DFT results

[PBE+D3(BJ)] monoclinic Mo4S6SeTe in Pm: volume of the unit cell (12 atoms) = 220.2 Å³, volume per atom = 18.35 Å³
[r2SCAN+rVV10+SOC] monoclinic Pb2SSeSn2Te2 in Pm: volume of the unit cell (8 atoms) = 237.7 Å³
[DFT-LDA] Ni in Fm-3m: volume of the unit cell (4 atoms) = 40.07 Å³, volume per atom = 10.02 Å³
[r2SCAN+rVV10] MgSb4Te4 in P-3m1: volume of the unit cell (18 atoms) = 559.6 Å³
[HSE] H4NiO2Br2 in C2/m: volume of the unit cell (18 atoms) = 272.9 Å³, volume per atom = 15.16 Å³
[HSE] rhombohedral AcAlO6SrTi in R3m: volume of the unit cell (hexagonal axes) = 697.2 Å³, number of formula units Z = 6
[HSE] ZnPdF6 in R-3: volume of the unit cell (hexagonal axes, 24 atoms) = 306.2 Å³
[TM] tetragonal AcAgOS in P4/nmm: volume of the unit cell (Z = 2) = 155.4 Å³, volume per atom = 19.43 Å³
[r²SCAN] orthorhombic lithium silver strontium fluoride (LiAg24Sr7F48) in Cmm2: volume of the unit cell = 2667 Å³, number of formula units Z = 2
[PET-OMat-S (machine-learned potential)] hexagonal intermetallic Sc3Pb in P6_3/mmc: volume of the unit cell = 190.2 Å³, number of formula units Z = 2, volume per atom = 23.77 Å³
[r²SCAN] orthorhombic GeN2Zn in Pna2_1: volume of the unit cell (Z = 4) = 181.6 Å³
[r²SCAN] alpha-Mn-type Hf5Re24: volume of the unit cell (Z = 2) = 917.0 Å³, volume per atom = 15.81 Å³
[GGA-PBEsol] orthorhombic Pb2SSnTe2 in Imm2 (remark: doubtful: it relaxed to a cell whose proportions differ from the given one's by over 8%): volume of the unit cell = 359.4 Å³, number of formula units Z = 2
[r²SCAN] monoclinic bismuth scandium rhodium oxide (Bi2ScRhO6) in P2_1/c: volume of the unit cell = 251.4 Å³, number of atoms in the cell = 20, volume per atom = 12.57 Å³
[r²SCAN] CsLiHgS2 in I-4m2: volume of the unit cell (10 atoms) = 260.5 Å³
[r²SCAN] orthorhombic calcium lanthanum germanide (Ca2La3Ge5) in Cmcm: volume of the unit cell = 2090 Å³, number of formula units Z = 8, volume per atom = 26.12 Å³
[r²SCAN] tetragonal Ba4SSe3 in P4/mmm: volume of the unit cell = 286.5 Å³, number of atoms in the cell = 8
[r2SCAN+rVV10] scheelite-type NaO4Re: volume of the unit cell = 319.4 Å³, number of formula units Z = 4
[GGA-PBEsol] trigonal intermetallic Rh2Pt7 in P-31m: volume of the unit cell (Z = 1) = 132.3 Å³, volume per atom = 14.70 Å³
[vdW-DF-cx] merenskyite (PdTe2): volume of the unit cell (3 atoms) = 72.45 Å³
[GGA-PBE] trigonal Al2AsGaSb2 in P3m1: volume of the unit cell (Z = 2) = 334.4 Å³
[r²SCAN] TlSe-type GaInSe2 in I4/mcm: volume of the unit cell (16 atoms) = 417.4 Å³
[r2SCAN+rVV10] PbThF6 in Pc: volume of the unit cell = 656.6 Å³, number of atoms in the cell = 48
[r²SCAN] WNi3 in R-3m: volume of the unit cell (hexagonal axes) = 141.3 Å³, number of atoms in the cell = 12, volume per atom = 11.78 Å³
[HSE] orthorhombic Mg3N2Sb2Sr3 in Fmmm: volume of the unit cell (40 atoms) = 885.1 Å³, volume per atom = 22.13 Å³
[r²SCAN] Al6P3Sb2As in Pm: volume of the unit cell (12 atoms) = 283.3 Å³
[r²SCAN] trigonal lithium magnesium iron phosphide (LiMgFe4P4) in P-3m1: volume of the unit cell (Z = 1) = 157.8 Å³
[HSEsol] Sc2ZnAg in Fm-3m: volume of the unit cell = 303.8 Å³, number of atoms in the cell = 16
[SCAN] AlB2-type B2Ta in P6/mmm: volume of the unit cell = 27.12 Å³, number of atoms in the cell = 3
[SevenNet-0 (machine-learned potential)] hexagonal barium palladium oxide (BaPdO3) in P6_3/mmc: volume of the unit cell (Z = 2) = 154.4 Å³
[GGA-PBEsol] GeTeS4 in Cmmm: volume of the unit cell = 266.7 Å³, number of atoms in the cell = 12, volume per atom = 22.22 Å³
[HSE06+D3(BJ)] monoclinic F8MgNbO2V in Cm: volume of the unit cell (26 atoms) = 384.1 Å³, volume per atom = 14.77 Å³